{"compound": "Ag8In3Sn", "space_group": "R3m", "method": "PET-OMat-S (machine-learned potential)", "average volume per atom [Å3/atom]": 20.8}
{"compound": "Ca₂IrPt₃", "space_group": "R3̄m", "method": "HISS", "average volume per atom [Å3/atom]": 18.3}
{"compound": "ZrCuGeSb", "space_group": "P4/nmm", "method": "r2SCAN meta-GGA", "average volume per atom [Å3/atom]": 18.8}
{"compound": "Ag₂RhAu", "space_group": "Cmmm", "method": "GGA-PBEsol", "average volume per atom [Å3/atom]": 15.9}